{"compound": "C9H9Cl2NO", "space_group": "P-1, #2", "method": "r2SCAN", "r2SCAN band gap without spin-orbit coupling [eV]": 3.34}